DFT results

crystal, symmetry, case, theory, remark, result
CuGaMg₂Se₄, I4̄2m, -, rSCAN, doubtful: it includes the strain energy of another functional's geometry, formation energy per atom -1.0 eV atom⁻¹
amorphous Nb2O5, -, "Cl on O's site, mean over sites", r2SCAN meta-GGA, the same calculation in HSE06 failed its lab check; a learned potential made the glass, (1+/0) donor level above the valence band 2.94 eV; acceptor ionization energy (0/1−) 3.08 eV; (1+/1−) transition level above the valence band 3.01 eV